DFT results

formula & space group & system & method & remark & result \\
\hline
10H-zinc(II) sulfide & P6₃mc & sulfur self-interstitial (Sᵢ) & r²SCAN with HSE06 band edges & - & zero-phonon energy for electron capture at a centre of charge +1 2.69 eV; lattice relaxation energy for electron capture by the +1 charge state 0.45 eV; mean phonon energy E_ph for capture of an electron by the +1 charge state 38 meV; lower bound on the HR factor for electron capture at charge +1 11.8; classical activation energy for non-radiative electron capture by a centre of charge +1 2.79 eV; photoluminescence peak energy for radiative recombination of a conduction-band electron with the defect in charge state +1 2.24 eV \\
sulvanite-type copper niobium sulfide & - & niobium on the copper site (Nb_Cu) & r²SCAN with HSE06 band edges & - & zero-phonon energy for electron capture at a centre of charge +1 1.35 eV; lattice relaxation energy for electron capture by the +1 charge state 0.04 eV; photoluminescence peak energy for radiative recombination of a conduction-band electron with the defect in charge state +1 1.31 eV; full width at half maximum of the emission band at 300 K for electron capture at charge +1 0.10 eV \\
Ba₂SrWO₆ & R-3 & oxygen vacancy (V_O) & r²SCAN with HSE06 band edges & further charges may be stable & ZPL for capture of a valence-band hole (initial charge state +1) 3.52 eV; Franck–Condon shift for hole capture at charge +1 0.89 eV; avg. phonon energy (h⁺ capture at q = +1) 77 meV; S (Huang–Rhys, lower bound) for h⁺ capture at q = +1 11.6; classical barrier ΔE_b for non-radiative hole capture in the +1 charge state 1.92 eV; emission maximum assuming radiative hole capture by a center of charge +1 2.62 eV \\
Rb₂Li₁₄Pb₃O₁₄ & Immm & lead on the lithium site (Pb_Li), Wyckoff 16o, x = 0.23, y = 0.34, z = 0.13 & r²SCAN with HSE06 band edges & further charges may be stable & zero-phonon energy for electron capture at a centre of charge +3 2.05 eV; lattice relaxation energy for electron capture by the +3 charge state 1.06 eV; mean phonon energy E_ph for capture of an electron by the +3 charge state 43 meV; lower bound on the HR factor for electron capture at charge +3 24.5; classical activation energy for non-radiative electron capture by a centre of charge +3 0.23 eV; photoluminescence peak energy for radiative recombination of a conduction-band electron with the defect in charge state +3 0.99 eV \\
α-tin(II) selenide & - & selenium self-interstitial (Seᵢ) & r²SCAN+rVV10 with HSE06 band edges & further charges may be stable & ZPL for capture of a valence-band hole (initial charge state -2) 0.67 eV; Franck–Condon shift for hole capture at charge -2 0.30 eV; avg. phonon energy (h⁺ capture at q = -2) 14 meV; S (Huang–Rhys, lower bound) for h⁺ capture at q = -2 21.8; classical barrier ΔE_b for non-radiative hole capture in the -2 charge state 0.12 eV; emission maximum assuming radiative hole capture by a center of charge -2 0.37 eV \\
Hg₂P₃Cl & C2/c & fluorine incorporated on the chlorine sublattice (F_Cl) & r²SCAN with HSE06 band edges & - & ZPL for capture of a valence-band hole (initial charge state -2) 1.43 eV; Franck–Condon shift for hole capture at charge -2 0.56 eV; avg. phonon energy (h⁺ capture at q = -2) 15 meV; S (Huang–Rhys, lower bound) for h⁺ capture at q = -2 37.5; classical barrier ΔE_b for non-radiative hole capture in the -2 charge state 0.34 eV; emission maximum assuming radiative hole capture by a center of charge -2 0.87 eV \\
In₃AsSe₆ & P-1 & selenium self-interstitial (Seᵢ) & r²SCAN+rVV10 with HSE06 band edges & - & ZPL for capture of a valence-band hole (initial charge state +1) 0.74 eV; Franck–Condon shift for hole capture at charge +1 0.67 eV; avg. phonon energy (h⁺ capture at q = +1) 11 meV; S (Huang–Rhys, lower bound) for h⁺ capture at q = +1 60.2; classical barrier ΔE_b for non-radiative hole capture in the +1 charge state 0.00 eV \\
m-lanthanum orthovanadate & - & silicon incorporated on the vanadium sublattice (Si_V) & r²SCAN with HSE06 band edges & further charges may be stable & zero-phonon energy for electron capture at a centre of charge 0 3.69 eV; lattice relaxation energy for electron capture by the 0 charge state 1.13 eV; mean phonon energy E_ph for capture of an electron by the 0 charge state 60 meV; lower bound on the HR factor for electron capture at charge 0 18.9; classical activation energy for non-radiative electron capture by a centre of charge 0 1.46 eV; photoluminescence peak energy for radiative recombination of a conduction-band electron with the defect in charge state 0 2.56 eV \\
2H-WS2 & P63/mmc & Ge on S's site & r²SCAN+rVV10 with HSE06 band edges & - & ZPL for capture of a valence-band hole (initial charge state -2) 1.03 eV; Franck–Condon shift for hole capture at charge -2 0.11 eV; avg. phonon energy (h⁺ capture at q = -2) 22 meV; S (Huang–Rhys, lower bound) for h⁺ capture at q = -2 5.1; classical barrier ΔE_b for non-radiative hole capture in the -2 charge state 1.83 eV; emission maximum assuming radiative hole capture by a center of charge -2 0.92 eV \\
cubic perovskite caesium calcium fluoride & - & barium incorporated on the cesium sublattice (Ba_Cs) & r²SCAN with HSE06 band edges & further charges may be stable & ZPL for capture of a valence-band hole (initial charge state 0) 8.19 eV; Franck–Condon shift for hole capture at charge 0 1.75 eV; avg. phonon energy (h⁺ capture at q = 0) 29 meV; S (Huang–Rhys, lower bound) for h⁺ capture at q = 0 60.6; classical barrier ΔE_b for non-radiative hole capture in the 0 charge state 5.94 eV; emission maximum assuming radiative hole capture by a center of charge 0 6.44 eV \\
CuInSiS₄ & I-4 & tin incorporated on the indium sublattice (Sn_In) & r²SCAN with HSE06 band edges & - & ZPL for capture of a valence-band hole (initial charge state 0) 1.59 eV; Franck–Condon shift for hole capture at charge 0 0.43 eV; avg. phonon energy (h⁺ capture at q = 0) 32 meV; S (Huang–Rhys, lower bound) for h⁺ capture at q = 0 13.4; classical barrier ΔE_b for non-radiative hole capture in the 0 charge state 0.78 eV; emission maximum assuming radiative hole capture by a center of charge 0 1.16 eV \\
Sc₃InS₆ & R3 & sulfur self-interstitial (Sᵢ) & r²SCAN with HSE06 band edges & further charges may be stable & zero-phonon energy for electron capture at a centre of charge +2 1.63 eV; lattice relaxation energy for electron capture by the +2 charge state 1.33 eV \\
ordered W₀.₅Mo₀.₅SeS & P-6m2 & rhenium incorporated on the tungsten sublattice (Re_W) & r²SCAN+rVV10 with HSE06 band edges & - & ZPL for capture of a valence-band hole (initial charge state 0) 0.81 eV; Franck–Condon shift for hole capture at charge 0 0.20 eV; avg. phonon energy (h⁺ capture at q = 0) 21 meV; S (Huang–Rhys, lower bound) for h⁺ capture at q = 0 9.4; classical barrier ΔE_b for non-radiative hole capture in the 0 charge state 0.49 eV; emission maximum assuming radiative hole capture by a center of charge 0 0.62 eV \\
CaAlSiO4F & C2/c & Ca vacancy & r²SCAN with HSE06 band edges & - & zero-phonon energy for electron capture at a centre of charge -1 4.63 eV; lattice relaxation energy for electron capture by the -1 charge state 1.45 eV; mean phonon energy E_ph for capture of an electron by the -1 charge state 77 meV; lower bound on the HR factor for electron capture at charge -1 18.8; classical activation energy for non-radiative electron capture by a centre of charge -1 1.76 eV; photoluminescence peak energy for radiative recombination of a conduction-band electron with the defect in charge state -1 3.19 eV \\
Sn(PF₆)F & P1 & sulfur incorporated on the fluorine sublattice (S_F), 1a (0.03, 0.95, 0.43) & r²SCAN+rVV10 with HSE06 band edges & further charges may be stable & zero-phonon energy for electron capture at a centre of charge 0 3.86 eV; lattice relaxation energy for electron capture by the 0 charge state 1.60 eV; mean phonon energy E_ph for capture of an electron by the 0 charge state 51 meV; lower bound on the HR factor for electron capture at charge 0 31.3; classical activation energy for non-radiative electron capture by a centre of charge 0 0.80 eV; photoluminescence peak energy for radiative recombination of a conduction-band electron with the defect in charge state 0 2.26 eV \\
rhombohedral lanthanum oxide fluoride & R-3m & oxygen on the fluorine site (O_F) & r²SCAN with HSE06 band edges & further charges may be stable & zero-phonon energy for electron capture at a centre of charge 0 4.62 eV; lattice relaxation energy for electron capture by the 0 charge state 1.32 eV; mean phonon energy E_ph for capture of an electron by the 0 charge state 40 meV; lower bound on the HR factor for electron capture at charge 0 33.5; classical activation energy for non-radiative electron capture by a centre of charge 0 2.05 eV; photoluminescence peak energy for radiative recombination of a conduction-band electron with the defect in charge state 0 3.30 eV \\